Computed values

PET-OMAD-S (machine-learned potential) gives TaW3Si3Ge (Pmm2) a unit cell volume of 119.6 Å³ and a number of atoms in the cell of 8.

GGA-PBEsol gives orthorhombic NbTaZr<sub>2</sub>Ge<sub>2</sub> (Immm) a volume of the conventional unit cell (12 atoms) of 218.0 Å³ and a volume per atom of 18.16 Å³.

MACE-MPA-0 (machine-learned potential) gives monoclinic Ge<sub>6</sub>TeSe<sub>5</sub> (Cm) a conventional cell volume of 586.4 Å³ and a number of atoms in the cell of 24.

HSE predicts that monoclinic WMoS<sub>6</sub> (C2/m) has a cell volume of 303.8 Å³ and a number of formula units Z of 2.

GGA-PBEsol predicts that Ni4Sn3Sb (Pmm2) has a unit-cell volume of 133.8 Å³ and a number of atoms in the cell of 8.

r2SCAN+rVV10 gives tetragonal PaLa<sub>2</sub> (I4/mmm) a cell volume of 184.6 Å³ and a number of formula units Z of 2.

HSE gives CuCd2GaSe4 (I-42m) a volume of the conventional unit cell of 407.4 Å³ and a number of formula units Z of 2.

r2SCAN+SOC gives W3Ru3AgAl (Pmm2) a volume of the unit cell (8 atoms) of 120.3 Å³.

LDA predicts that orthorhombic Zn<sub>2</sub>Cd<sub>2</sub>TeSe<sub>3</sub> (Fmm2) has a cell volume of 828.7 Å³, a number of formula units Z of 4 and a volume per atom of 25.90 Å³.

PET-OMAD-S (machine-learned potential) predicts that rhombohedral AlTlSSe (R3m) has a conventional cell volume (hexagonal axes, Z = 3) of 260.3 Å³ and a volume per atom of 21.69 Å³.

Hartree-Fock+SOC predicts that tetragonal HgLiAgSiS<sub>4</sub> (I-4) has a conventional cell volume of 376.7 Å³ and a number of atoms in the cell of 16.

GGA-PBE predicts that zinc-blende GaAs (F-43m) has a unit cell volume of 189.9 Å³ and a number of formula units Z of 4.

r2SCAN+rVV10 predicts that triclinic C<sub>20</sub>H<sub>10</sub>Cl<sub>2</sub>N<sub>2</sub>O<sub>2</sub> (P-1) has a unit cell volume of 354.2 Å³ and a number of formula units Z of 1.

r²SCAN predicts that hexagonal PtLaSb (P6<sub>3</sub>mc) has a cell volume (Z = 2) of 152.9 Å³ and a volume per atom of 25.48 Å³.

r2SCAN+rVV10 predicts that cubic FeLa<sub>2</sub>S<sub>4</sub> (Fd-3m) has a volume of the unit cell of 1490 Å³, a number of formula units Z of 8 and a volume per atom of 26.61 Å³.

PET-OMAD-S (machine-learned potential) predicts that monoclinic Pt<sub>2</sub>GeSi (P2<sub>1</sub>/m) has a cell volume V (8 atoms) of 124.2 Å³ and a volume per atom of 15.52 Å³.

GGA-PBE predicts that tetragonal NbAlO<sub>4</sub> (P-4m2) has a unit cell volume of 60.62 Å³ and a number of atoms in the cell of 6.

GGA-PBEsol predicts that orthorhombic Zn<sub>3</sub>MgBa<sub>4</sub>Ge<sub>4</sub> (Imm2) has a unit cell volume of 659.2 Å³ and a number of formula units Z of 2.

r2SCAN+rVV10 predicts that monoclinic VO<sub>5</sub>P (C2/m) has a conventional cell volume (Z = 4) of 320.9 Å³.

r²SCAN gives tetragonal TaHfSr<sub>2</sub>O<sub>6</sub> (P4/mmm) a cell volume of 135.3 Å³ and a number of atoms in the cell of 10.

GGA-PBE gives tetragonal LiAgSe (P4/mmm) a unit cell volume of 72.83 Å³ and a number of formula units Z of 1.

r²SCAN predicts that monoclinic EuLi<sub>2</sub>GeSe<sub>2</sub>S<sub>2</sub> (C2) has a unit cell volume of 354.7 Å³, a number of atoms in the cell of 16 and a volume per atom of 22.17 Å³.

GGA-PBEsol gives triclinic AlGaSc<sub>2</sub>N<sub>4</sub> (P1) (remark: doubtful: it relaxed to a cell whose proportions differ from the given one's by over 8%) a unit cell volume of 80.98 Å³ and a number of atoms in the cell of 8.

rigid-ion Morse (force field) gives spinel Cr<sub>2</sub>CoO<sub>4</sub> (Fd-3m) (remark: not the ground state) a unit cell volume (Z = 8) of 589.6 Å³.